First-principles data

## WMn3Al4Si4 (space group P4/nmm)
PBEsol, Reuss's bound at 300 K results
PBEsol Reuss bulk modulus KR at room temperature: 173.8 GPa